Computed values

At the r2SCAN level, trigonal Hf<sub>5</sub>Fe<sub>2</sub>Cu in P3m1 shows a cell volume of 1424 Å³, a number of formula units Z of 10 and a volume per atom of 17.80 Å³.

At the rigid-ion Morse (force field) level, Si2GeO6 in C2 shows a unit-cell volume of 247.4 Å³ and a number of atoms in the cell of 18.

According to BLYP, scheelite-type CaMoO<sub>4</sub> in I4<sub>1</sub>/a has a conventional cell volume of 334.3 Å³, a number of formula units Z of 4 and a volume per atom of 13.93 Å³.

According to PBEsol, TiHf2NbC2 in Pm has a cell volume V (6 atoms) of 87.84 Å³ and a volume per atom of 14.64 Å³.

At the HSE06 level, orthorhombic Sr<sub>2</sub>PdPt<sub>5</sub>Al<sub>4</sub> in Cmmm shows a conventional cell volume (24 atoms) of 438.0 Å³ and a volume per atom of 18.25 Å³.

According to r2SCAN, trigonal BiZn<sub>6</sub>Al<sub>6</sub>Ir<sub>5</sub>O<sub>24</sub> in P-3m1 has a unit cell volume of 452.3 Å³ and a number of atoms in the cell of 42.

At the MACE-MPA-0 (machine-learned potential) level, trigonal Mg<sub>2</sub>CdZnO<sub>4</sub> in P3m1 shows a unit cell volume of 106.6 Å³ and a number of atoms in the cell of 8.

According to r2SCAN, tetragonal Ca<sub>2</sub>Pd<sub>4</sub>SnGe<sub>3</sub> in P-4m2 has a unit cell volume of 195.7 Å³, a number of formula units Z of 1 and a volume per atom of 19.57 Å³.

At the PET-MAD-S 1.6 (machine-learned potential) level, hexagonal Hf<sub>4</sub>AlAsN<sub>2</sub> in P-6m2 shows a conventional cell volume (8 atoms) of 124.0 Å³.

According to SCAN, tetragonal Sr<sub>2</sub>RuN<sub>2</sub> in I4/mmm has a unit-cell volume of 191.9 Å³ and a number of atoms in the cell of 10.

At the PBEsol level, orthorhombic Ba<sub>2</sub>Au in Amm2 shows a cell volume V of 251.2 Å³ and a number of atoms in the cell of 6.

According to rVV10, C10H6Br2CuI4N2 in P-1 has a volume of the conventional unit cell of 438.0 Å³ and a number of formula units Z of 1.